First-principles data

compound & space group & functional & remark & result \\
\hline
W$_{5}$Mo & P4/mmm, No. 123 & hybrid DFT (HSE06) & - & unit cell volume 94.53 Å³; number of atoms in the cell 6 \\
YbCuIn$_{2}$ & Cmcm, No. 63 & MACE-MPA-0 (machine-learned potential) & - & cell volume (Z = 4) 357.5 Å³ \\
half-Heusler HfIrAs & F-43m & BEEF-vdW & - & cell volume V 232.1 Å³; number of atoms in the cell 12; volume per atom 19.34 Å³ \\
alpha-lithium antimonide & - & DFT (PBEsol) & - & volume of the conventional unit cell (Z = 2) 154.2 Å³; volume per atom 19.27 Å³ \\
KBa$_{2}$Tl & Fm$\bar{3}$m, No. 225 & DFT (r2SCAN) & - & volume of the unit cell 711.7 Å³; number of formula units Z 4 \\
K2LiHgF6 & Fm-3m & DFT (r2SCAN) & - & volume of the unit cell (40 atoms) 575.6 Å³ \\
ScCr2Si2 & I4/mmm & MACE-MPA-0 (machine-learned potential) & not the ground state & unit cell volume (Z = 2) 144.9 Å³ \\
CsLuO$_{2}$ & P6$_{3}$/mmc, No. 194 & DFT (r2SCAN) & - & unit cell volume 142.2 Å³; number of atoms in the cell 8; volume per atom 17.78 Å³ \\
RuCo$_{5}$Cu & P$\bar{6}$m2, No. 187 & DFT (PBE) & - & unit cell volume 161.4 Å³; number of atoms in the cell 14 \\
InAl3As4 & Pmm2 & HISS & - & conventional cell volume (8 atoms) 190.6 Å³ \\
Cu$_{3}$(TeO$_{3}$)Cl$_{3}$ & P$\bar{1}$, No. 2 & DFT (r2SCAN) & - & unit cell volume (Z = 2) 353.0 Å³; volume per atom 17.65 Å³ \\
SrPd$_{2}$Zn & R$\bar{3}$m, No. 166 & DFT (r2SCAN) & - & unit cell volume (hexagonal axes) 260.2 Å³; number of formula units Z 3; volume per atom 21.69 Å³ \\
Si$_{3}$P$_{5}$H$_{7}$ & P1, No. 1 & DFT (r2SCAN) & - & cell volume V (Z = 1) 279.6 Å³ \\
CuCrSnSe4 & Imma & DFT (r2SCAN) & - & unit cell volume (28 atoms) 618.0 Å³ \\
HfZrAg & P4/nmm, No. 129 & DFT (r2SCAN) & - & conventional cell volume (6 atoms) 125.3 Å³; volume per atom 20.88 Å³ \\
BeB$_{2}$O$_{4}$ & P2$_{1}$/m, No. 11 & DFT (r2SCAN) & - & volume of the unit cell (14 atoms) 99.82 Å³ \\